| compound | space group | system | measured | method | result |
|---|---|---|---|---|---|
| ordered Mg₀.₇₅Zn₀.₂₅S | P4̄3m | - | - | PET-MAD-S 1.6 (machine-learned potential) | average lattice thermal conductivity at 300 K 20.70 W m-1 K-1; isotopically pure lattice thermal conductivity κ_pure at 300 K, averaged over x, y and z 22.02 W m-1 K-1 |
| Cs2AgFeCl6 | Fm-3m | - | - | r2SCAN+U+rVV10 | magnetic moment 0.00 μB/atom |
| body-centered cubic elemental potassium | - | -2.4% (110) biaxial strain | unstrained K (Im-3m): plasma energy 3.94 eV (from optical plasma edge, core polarisation neglected) | PBE | average DOS within approximately ±0.2 eV of the Fermi level 0.653 states/eV per atom; mean carrier speed at the Fermi energy 8.982 10⁵ m/s; direction-averaged Drude plasma frequency 4.652 eV; orientationally averaged ρλ figure of merit 20.08 10⁻¹⁶ Ω m²; E_strained − E_unstrained 2.494 meV per atom; average in-plane stress (tensile positive) -0.286 GPa |
| YPtSn | P6̄2m | - | - | r²SCAN | enthalpy of formation -0.99 eV per atom |
| AlBN2 | P-4m2 | +3% shear strain between [001] and [100] | - | PBE | reciprocal of the direction-averaged inverse hole effective mass 1.357 m₀ |
| CeIr₂B | P6₂22 | - | - | PBE | enthalpy of formation -0.66 eV per atom |
| Hg₂HfCl₆ | P312 | - | - | HSE06 | calculated E_g (direct) 3.09 eV |
| Zn3Al | Pm-3m | - | - | linear response in PBEsol | total EPC strength 0.48 |